Simulation summary

TaIn3O4 (No. 44) was studied in DFT-r2SCAN, where its unit cell volume (Z = 2) equals 293.5 Å³ and its volume per atom equals 18.35 Å³.
Fe6AlGe (P4/mmm) was studied in DFT-r2SCAN, where its unit cell volume equals 97.04 Å³ and its number of formula units Z equals 1.
Within PET-OMat-S+D3(BJ) (machine-learned potential), Mn2Cd3SeTe4 (No. 119) (remark: not the ground state) is found to have a unit cell volume (20 atoms) of 631.7 Å³ and a volume per atom of 31.59 Å³.
Within r2SCAN+rVV10, CaNH (No. 107) is found to have a unit cell volume of 69.42 Å³ and a number of atoms in the cell of 6.